DFT (PBEsol) run on WVN2 in P-6m2 finished: lowest Γ-point phonon frequency excluding acoustic modes (imaginary reported as negative) = 212.1 cm⁻¹, average linear thermal expansion coefficient at 300 K = 4.954 10⁻⁶/K, basal-plane linear expansion coefficient α_⊥ at 300 K = 4.843 10⁻⁶/K, CTE ∥ c at 300 K = 5.175 10⁻⁶/K, average Grüneisen parameter at 300 K = 1.692, heat capacity C_p at 300 K = 74.36 J/(mol K)